DFT results

formula & space group & theory & remark & result \\
\hline
Ba4Ag3 & I-43d & r²SCAN+rVV10 & - & magnetic moment 0.00 μB/formula unit \\
VNi6Pt & P-6m2 & DFT-r2SCAN & - & total spin moment 0.70 μB per formula unit \\
FeB & Pnma & DFT (LDA) & - & magnetic moment 1.06 μB per formula unit \\
tetragonal LaTi$_{2}$GaC & P4/mmm, no. 123 & DFT (LDA) & - & total magnetic moment 0.18 μB/formula unit \\
CuCo2O3 & I4/mmm & DFT-PBE & not the ground state & magnetic moment per formula unit 5.68 μB \\
NbGe2 & P6222 & DFT-r2SCAN & - & total magnetic moment 0.00 μB per formula unit \\
hexagonal Zr$_{2}$O & P6$_{3}$/mmc, no. 194 & DFT-r2SCAN & - & total magnetic moment per formula unit 0.00 μB \\
tetragonal calcium dioxide & I4/mmm, no. 139 & DFT-r2SCAN & - & M$_{tot}$ per f.u. 0.00 Bohr magnetons \\
La24V7O45(BO3) & Pm & DFT-HSE06 & the magnetic order is undecided & magnetic moment 14.00 μB/formula unit \\
Sc4SiN3 & P63/mmc & DFT-r2SCAN & - & M$_{tot}$ per f.u. 0.00 Bohr magnetons \\
Fe2Rh5Pt & I4/mmm & DFT-r2SCAN & - & magnetic moment 8.31 μB per formula unit \\
hexagonal NaHgBi & P6$_{3}$/mmc, no. 194 & DFT-r2SCAN & - & magnetic moment per formula unit 0.00 μB \\
monoclinic Mn$_{3}$V$_{3}$O$_{8}$ & C2/m, no. 12 & DFT-r2SCAN & - & total magnetic moment 4.00 μB per formula unit \\
monoclinic Mg$_{2}$VO$_{3}$ & C2/m, no. 12 & DFT-PBEsol & - & magnetic moment 0.00 μB/formula unit \\
SrPbO2 & R-3m & DFT-HSE06 & - & total magnetic moment 0.00 μB/formula unit \\
orthorhombic CuVMoI$_{6}$ & Fdd2, no. 43 & r²SCAN+U+rVV10 & - & net magnetic moment 0.00 μB per formula unit \\
tetragonal CaAlBO$_{4}$ & I$\bar{4}$, no. 82 & DFT-r2SCAN & - & magnetic moment per formula unit 0.00 μB \\
beta-TeO2 & Pbca & r²SCAN+D4 & - & net moment 0.00 μB/formula unit \\
tetragonal GdAuAl$_{3}$ & P4/mmm, no. 123 & DFT-r2SCAN & the magnetic order is undecided & magnetic moment 0.00 μB/formula unit \\
tetragonal Ca$_{2}$BC$_{2}$ & I4/mmm, no. 139 & DFT-r2SCAN & - & total magnetic moment 0.19 μB/formula unit \\
cubic NiPdAl$_{2}$ & Fm$\bar{3}$m, no. 225 & DFT-PBE & - & total spin moment 0.00 μB per formula unit \\
triclinic SrPb$_{2}$NdGaTi$_{3}$O$_{12}$ & P1, no. 1 & DFT-r2SCAN & 4f moments left out & magnetic moment 0.00 μB per formula unit \\
Cu3Au-type Ni$_{3}$Pt & - & DFT-PBEsol & - & magnetic moment 2.35 μB per formula unit \\
tetragonal CeThSe$_{2}$ & I4$_{1}$/amd, no. 141 & r²SCAN+rVV10 & - & magnetic moment per formula unit 0.00 μB \\